First-principles data

| crystal | space group | method | remark | result |
|---|---|---|---|---|
| EuGa2Se4 | Fddd | DFT-LDA | - | total spin moment 0.00 μB/formula unit |
| CsSnAs | P63mc | r²SCAN | - | net moment per formula unit 0.00 μB |
| LiCu6Au12 | R-3 | r²SCAN | - | magnetic moment 0.00 μB/formula unit |
| LiLuPt2Be8 | R3m | r²SCAN | - | total magnetic moment 0.00 μB/formula unit |
| RuCoNi2 | R-3m | LAK | another spin order may be lower | total spin moment 4.17 μB/formula unit |
| Sc2Fe12GaGe11 | P-6m2 | GGA-PBE | - | magnetic moment 0.00 μB/formula unit |
| Ca2MgGe2 | P4/mbm | GGA-PBE | - | net magnetic moment 0.00 μB/formula unit |
| ZrMo3S6Te2 | P3m1 | HSE06+D3(BJ) | - | magnetic moment 0.07 μB per formula unit |
| PdH (palladium hydride) | F-43m | r²SCAN | - | net moment 0.00 μB/formula unit |
| TlGaF4 | I4/mcm | r²SCAN | - | total spin moment 0.00 μB per formula unit |
| CuIn2O4 | Fd-3m | r²SCAN | another spin order may be lower | total spin moment 1.00 μB per formula unit |
| KMoO3 | Pm-3m | r2SCAN+U | the magnetic order is undecided | net moment 1.0 μB/formula unit |
| Cs2CuSbBr6 | R3m | HSEsol | - | total spin moment 0.00 μB/formula unit |
| ReSi2CN3 | R3m | r2SCAN+rVV10 | - | magnetic moment 0.00 μB/formula unit |
| AgInTe2 (silver indium telluride) | I-42d | r²SCAN | - | net moment per formula unit 0.00 μB |
| Tb2B | R-3m | r²SCAN | another spin order may be lower | total spin moment 13.46 μB/formula unit |
| SrInO2(NO2) | P1 | r²SCAN | - | total spin moment 0.00 μB/formula unit |
| NiMnO2F2 | P2/c | r2SCAN+U | - | magnetic moment 0.00 μB/formula unit |
| Na2CaHfO4 | C2 | r²SCAN | - | net magnetic moment 0.00 μB/formula unit |
| LiMg2Tl | Fm-3m | GGA-PBE | - | net magnetic moment 0.00 μB/formula unit |
| Cs3RbBr4 | Im-3m | HSEsol | - | magnetic moment 0.00 μB/formula unit |
| CdI2-type iron(II) bromide | - | rev-vdW-DF2 | other calculations of this phase find no net moment | net moment 4.00 μB/formula unit |
| CrFe2GaC | P4/mmm | r²SCAN | - | total magnetic moment 6.49 μB/formula unit |
| perovskite LuGaO3 | - | r²SCAN | - | magnetic moment 0.00 μB per formula unit |
| Ni9SnSi2 | P4/mmm | r²SCAN | - | net magnetisation 0.5 μB per formula unit |
| Ti3Mo2B4C4 | R-3m | GGA-PBEsol | - | magnetic moment 0.00 μB per formula unit |
| BiMnS3 | C2/m | r2SCAN+rVV10 | - | magnetic moment per formula unit 0.00 μB |
| LaYAuZn | P4mm | r²SCAN | - | net moment m per formula unit 0.19 Bohr magnetons |
| LaCo3Ni2 | P6/mmm | r²SCAN | the magnetic order is undecided | net magnetisation 5.07 μB per formula unit |
| NbCuAlSi | Pmmm | r²SCAN | - | magnetic moment 0.00 μB per formula unit |
| Ba3Al4Sb2Si4O22 | P-3 | r²SCAN | - | magnetic moment per formula unit 0.00 μB |
| Fe6Co | R-3m | BEEF-vdW | - | total spin moment 16.07 μB/formula unit |